Simulation summary

At the DFT (r2SCAN) level, TaIrO4 in I41md, No. 109 (T = 600 K) shows a phonon frequency below which 50% of the heat is carried for a grain size of 100 nm of 90 cm⁻¹ and a phonon frequency below which 90% of the heat is carried for a grain size of 100 nm of 253 cm⁻¹.

At the RS-DDH level, LaYbH2O4 in Pm (-0.8% biaxial strain in the (100) plane) (remark: 4f levels left out) shows a theoretical bandgap of 6.23 eV.